Ba₃MgSi₈ in Cmmm was studied in SevenNet-l3i5 (machine-learned potential), where its unit cell volume (Z = 2) equals 587.8 Å³.